Simulation summary

Crystal, Symmetry, Theory, Remark, Position of the strongest IR peak (HSE06) [cm⁻¹]
Ba2GdCu3O6, P4/mmm, HSE06, with a line 84% as strong at 574 cm⁻¹, 336